DFT results

## AlTaO4 (aluminum tantalum oxide) (C2/m), point defect F_O, 4i site at (0.14, 0, 0.03)
r2SCAN with HSE06 band edges results
unpaired electron count at charge +1: 0.00
unpaired electron count at charge 0: 1

## krieselite (Al2F2GeO4), point defect O_F
r2SCAN with HSE06 band edges results
remark: further charges may be stable
unpaired electron count at charge 0: 1
unpaired electron count at charge -1: 0.00

## Li2ZnSnSe4 (Pc), N on Se's site, site 2a at 0.12 0.18 0.5
r2SCAN with HSE06 band edges results
remark: further charges may be stable
unpaired electron count at charge 0: 1
unpaired electron count at charge -1: 0.00

## O4ScY (Cm), point defect V_Sc
r2SCAN with HSE06 band edges results
remark: further charges may be stable
unpaired electron count at charge -2: 1
unpaired electron count at charge -3: 0.00